First-principles data

Task: estimate the r2SCAN+rVV10 result for a V_S^{0} center in PbS8Zr4 in R-3m (S-rich).
Answer: defect formation energy 3.58 eV

Task: estimate the MS1 result for a neutral Sc vacancy (4-fold site) in Sc4GeO8 in C2/m (26-atom cell, from the pure elements) (remark: doubtful: it includes the strain energy of another functional's geometry).
Answer: defect formation energy 11.80 eV

Q: What does r2SCAN meta-GGA give for a neutral Ag vacancy (site 2 of 2) in Ag2MnAlS4 in I-4 (32-atom cell, from the pure elements)?
A: The defect formation energy is 1.31 eV.

Task: estimate the r2SCAN-L result for a Pd_Si^{0} center in BaGePdSi2 in I4mm (45-atom cell, from the pure elements) (remark: doubtful: it includes the strain energy of another functional's geometry).
Answer: defect formation energy -0.17 eV

Task: estimate the WC result for a V_Au^{0} center (next to 3 As) in AsAu2Ba2Sn in P-6m2 (24-atom cell, from the pure elements) (remark: doubtful: it includes the strain energy of another functional's geometry).
Answer: defect formation energy 1.01 eV

Q: What does r2SCAN+SOC give for a neutral Cu-on-Zn antisite (site 1 of 3) in Y2Cu3Zn4Al in P-4m2 (40-atom cell, from the pure elements) (remark: doubtful: it includes the strain energy of another functional's geometry)?
A: The defect formation energy is 0.43 eV.

Q: What does HSE06 hybrid DFT give for a neutral P-on-V antisite (8-fold site) in V5P3 in P63/mcm (32-atom cell, P-rich) (remark: doubtful: it includes the strain energy of another functional's geometry)?
A: The defect formation energy is 1.95 eV.

Task: estimate the r2SCAN meta-GGA result for a V_Sr^{0} center in O8Sr6Ta in Fm-3m (Sr-rich).
Answer: defect formation energy 0.11 eV

Task: estimate the HSE06 hybrid DFT result for a V_Sn^{0} center in La3PtRh2Sn3 in P31m (27-atom cell, from the pure elements) (remark: doubtful: it includes the strain energy of another functional's geometry).
Answer: defect formation energy 2.36 eV

Q: What does MACE-MPA-0+D3(BJ) (machine-learned potential) give for a Ti_Zr^{0} center in Se10Sn2TiZr2 in C2/m (30-atom cell, from the pure elements)?
A: The defect formation energy is 0.69 eV.

Task: estimate the r2SCAN meta-GGA result for a V_O^{0} center in rutile germanium dioxide (O-rich).
Answer: defect formation energy 5.05 eV

Task: estimate the vdW-DF2 result for a v_V^{0} center in O4TiV in Pnc2 (24-atom cell, from the pure elements) (remark: doubtful: it includes the strain energy of another functional's geometry).
Answer: defect formation energy 7.22 eV